When Ti2AlN (titanium aluminum nitride) [R-3m] is calculated with r²SCAN, the −ΔE for reaction with Mg(s) is 0.00 eV per Mg atom and the weight gain in the first step of magnesium uptake is 0.0 %.